Simulation summary

According to DFT-HSE06, Mg on In's site next to interstitial H in zinc-blende InP (space group F-43m) (remark: shallow levels aren't counted) has an only stable defect charge of 0 e.

At the DFT-r2SCAN level, lithium ditungstate (space group P-1, no. 2) shows an avg. on-site spring constant k of Li of 59 N/m, an avg. on-site spring constant k of W of 848 N/m and an avg. on-site spring constant k of O of 282 N/m.

At the DFT-r2SCAN level, Cu4Zn4Al (space group I4/mmm) shows an Im ε_inter at ħω = 0.5 eV of 44, an Im ε_inter at ħω = 0.75 eV of 16, an Im ε_inter at ħω = 1 eV of 6.2, an Im ε_inter at ħω = 1.25 eV of 4.9, an Im ε_inter at ħω = 1.5 eV of 18 and an Im ε_inter at ħω = 2 eV of 20.

According to r2SCAN with HSE06 band edges, hydrogen at an interstitial site in sodium silicide (space group C2/c, no. 15) (in the growth that favours it most) (remark: further charges may be stable) has an E_f(q = +1, E_F = E_VBM) of 0.29 eV, an E_f(q = 0, E_F = E_VBM) of 1.36 eV and an E_f(q = -1, E_F = E_VBM) of 2.36 eV.

At the r2SCAN+rVV10 level, AsFrPb (space group R3m, no. 160) shows an unsigned quadrupole coupling constant (QCC) of As of 62.5 MHz and an As NQR frequency ν_NQR (highest line) of 31.3 MHz.

According to DFT-r2SCAN, Al₂Mg₂N₄Sr (space group Cm, no. 8) (at 300 K) has a phonon frequency at 50% of cumulative κ_lat (grain size 100 nm) of 179 1/cm and a phonon frequency at 90% of cumulative κ_lat (grain size 100 nm) of 407 1/cm.

At the DFT-r2SCAN level, Al₂LaRh₂ (space group P4/nmm, no. 129) shows a ρλ figure of merit along the worst transport axis of 29.5 ×10⁻¹⁶ Ω m².

According to DFT-r2SCAN, the neutral boron vacancy in BCaNPd (space group P4/nmm, no. 129) (B-rich) has a formation energy of the unrelaxed defect of 3.50 eV and a total magnetic moment change ΔM of 0.0 μB.

According to r2SCAN+rVV10, Pb3(BO3)2 (space group C2/m) has an E above hull of 27 meV atom⁻¹, an atomization energy per atom of 5.46 eV per atom, a crystallographic density D_x of 7.55 g/cc and an E_form (SOC) of -1.834 eV per atom.

At the DFT-r2SCAN level, AlIr₅Sc₂Si₂ (space group P4/mbm, no. 127) shows a minimum iridium–silicon bond distance d_min of 2.38 angstrom, a minimum scandium–silicon bond distance d_min of 2.66 angstrom and a minimum iridium–aluminum bond distance d_min of 2.67 angstrom.

According to SevenNet-l3i5 (machine-learned potential), Pb₅S₄Se₂Sn (space group P-3m1, no. 164) (+1.2% biaxial strain in the (11-20) plane) has a frequency of the lowest Γ-point optical mode (negative values denote imaginary frequencies) of -56.94 1/cm.

According to r2SCAN+rVV10, W(110)/orthorhombic perovskite-type YAlO₃(100) (remark: this method failed a lab check: a work of adhesion's change between two substrates) has an interface separation energy of 1.79 J m-2, a work of adhesion W_ad (at most 2γ_metal) of 1.79 J m-2 and a Young contact angle θ_Y of 123 °.

At the r2SCAN+rVV10 level, (H3O)2ZrF6 (space group C2/c) shows a n(Zr 4d) per atom summed over filled states of 1.5, a mean energy of the filled zirconium 4d states measured from the valence band edge of -2.72 eV, a n(O 2p) per atom summed over filled states of 5.0, a mean energy of the filled oxygen 2p states measured from the valence band edge of -3.86 eV, a n(H 1s) per atom summed over filled states of 0.4 and a mean energy of the filled hydrogen 1s states measured from the valence band edge of -6.34 eV.

According to DFT-r2SCAN, CuNi₂Zr₂ (space group Immm, no. 71) has a G of 50.3 GPa, a Young's modulus of elasticity of 136 GPa, a Poisson's ratio of 0.35, a crystallographic density D_x of 7.82 g/cc, an inverse volume compressibility of 154 GPa and a universal anisotropy index (5G_V/G_R + K_V/K_R − 6) of 0.45.

According to r2SCAN+U+rVV10, Br₂I₄K₂V (space group C2/m, no. 12) has a minimum vanadium–bromine bond distance d_min of 2.40 angstrom, a minimum vanadium–iodine bond distance d_min of 2.77 angstrom and a minimum potassium–bromine bond distance d_min of 3.51 angstrom.

According to DFT-r2SCAN, Al₆LaNi (space group P4/mmm, no. 123) has a reflectance dip wavelength of 610 nm and a reflectance at the local minimum of the reflection spectrum of 55 %.